First-principles data

Calculations on B2 MnRh (+2.4% biaxial strain in the (110) plane, other dimensions held) with PBEsol yield a magnetic moment of 2.04 μB/atom.